With r2SCAN+U, we obtain for K2CoAlO4 (C2) a total magnetic moment of 0.00 μB per formula unit.
Calculations on monoclinic CoSbF6 (No. 3) with r2SCAN+U yield a total magnetic moment of 0.00 μB per formula unit.
Calculations on orthorhombic Ni6Co6RuFe (No. 38) with r²SCAN (remark: another spin order may be lower) yield a total magnetic moment of 19.49 μB per formula unit.
Calculations on Eu2SiO4 (Cmcm) with r²SCAN yield a total magnetic moment of 14.0 μB per formula unit.
With r²SCAN, we obtain for tetragonal Sc2GdGe2 (No. 139) a total magnetic moment of 7.79 μB per formula unit.
With PBE+U, we obtain for orthorhombic MnCoCaO4 (No. 62) a total magnetic moment of 0.00 μB per formula unit.
Calculations on monoclinic Y2BaSe4 (No. 10) with HSEsol yield a total magnetic moment of 0.00 μB per formula unit.
With LDA, we obtain for tetragonal SnFeCd (No. 129) a total magnetic moment of 0.00 μB per formula unit.
Calculations on trigonal Mg3Li2Te4 (No. 164) with HSEsol yield a total magnetic moment of 0.00 μB per formula unit.
Calculations on Ca2FeRh3 (R-3m) with PBEsol (remark: not the ground state) yield a total magnetic moment of 0.00 μB per formula unit.
With r²SCAN, we obtain for orthorhombic Cu3VO6 (No. 36) (remark: other calculations of this phase find no net moment) a total magnetic moment of 2.0 μB per formula unit.
With r2SCAN+rVV10, we obtain for orthorhombic NdBCTe (No. 64) (remark: 4f moments left out) a total magnetic moment of 0.00 μB per formula unit.
Calculations on RbEu2Cl6 (P-31m) with r2SCAN+rVV10 yield a total magnetic moment of 13.00 μB per formula unit.
Calculations on monoclinic double perovskite NiSr2TeO6 with r²SCAN yield a total magnetic moment of 0.00 μB per formula unit.
With r2SCAN+rVV10, we obtain for Ti2N2BrF (P4mm) a total magnetic moment of 0.00 μB per formula unit.
Calculations on monoclinic PtCo8RhNi (No. 8) with HISS (remark: doubtful: the run may have ended in a false, metastable or unconverged electronic or spin state; another spin order may be lower) yield a total magnetic moment of 18.04 μB per formula unit.